Calculated properties

According to r²SCAN, La2GaSi2 (C2/m) has a ρλ along the worst axis of 46.1 ×10⁻¹⁶ Ω m².

At the r²SCAN level, SnPt4Sb3 (Pmm2, no. 25) shows a ρλ along the worst axis of 15.5 ×10⁻¹⁶ Ω m².

At the r²SCAN level, ScRhInAl4 (P4/mmm) shows a ρλ along the worst axis of 25.5 ×10⁻¹⁶ Ω m².

According to r²SCAN, Ga5CuY2 (I4mm, no. 107) has a ρλ along the worst axis of 28.3 ×10⁻¹⁶ Ω m².

According to r²SCAN+rVV10, Bi4Pd4La (I4/m, no. 87) has a ρλ along the worst axis of 28.3 ×10⁻¹⁶ Ω m².

According to r²SCAN, Ru2La2Ge2C (C2/m, no. 12) has a ρλ along the worst axis of 39.5 ×10⁻¹⁶ Ω m².

At the r²SCAN level, CuPd6Fe2 (Fmmm, no. 69) shows a ρλ along the worst axis of 12.6 ×10⁻¹⁶ Ω m² and a degree of transport spin polarisation of 63 %.

According to r²SCAN, Ga2Zn9Mg3 (Immm, no. 71) has a ρλ along the worst axis of 14.2 ×10⁻¹⁶ Ω m².

According to r²SCAN, SnAgSr2 (P4/mmm, no. 123) has a ρλ along the worst axis of 73.5 ×10⁻¹⁶ Ω m².

According to r²SCAN, Hf3MgP4 (P2/c, no. 13) has a ρλ along the worst axis of 24.6 ×10⁻¹⁶ Ω m².

According to r²SCAN, InCuPtPd (Pmmm, no. 47) has a ρλ along the worst axis of 24.6 ×10⁻¹⁶ Ω m².

According to r²SCAN, Rh2FeScSb2 (Pmn2_1, no. 31) has a ρλ along the worst axis of 73.3 ×10⁻¹⁶ Ω m² and a degree of transport spin polarisation of 92 %.